Computed values

Calculations on LaMgCoGa2 in P4/mmm with DFT-r2SCAN yield a heat of formation of -0.4 eV atom⁻¹.